Simulation summary

r2SCAN gives the 155Gd Mössbauer spectrum of Gd4Au2O9 in Pbcn an average isomer shift relative to the SmPd3 source of 0.53 mm/s.